Calculated properties

CH8N4O4S in P-1, at 1.5 GPa
functional: optB88-vdW
remark: doubtful
directional harmonic mean hole mass ⟨1/m$_{h}$*⟩⁻¹: 8.663 m₀

C$_{6}$H$_{16}$Al$_{2}$Cl$_{4}$N$_{2}$ in P$\bar{1}$, at p = 0.5 GPa
functional: TASK
directional harmonic mean hole mass ⟨1/m$_{h}$*⟩⁻¹: 3.176 m₀

ordered NaSn$_{0.5}$Ge$_{0.5}$Cl$_{3}$ in R3
functional: vdW-DF
directional harmonic mean hole mass ⟨1/m$_{h}$*⟩⁻¹: 0.919 m₀
alloy formation enthalpy from the R3c parent compounds NaGeCl$_{3}$ and NaSnCl$_{3}$: 4.365 meV/atom

ZnTl2Cl2 in I4/mmm
functional: LDA
remark: doubtful
directional harmonic mean hole mass ⟨1/m$_{h}$*⟩⁻¹: 2.059 m₀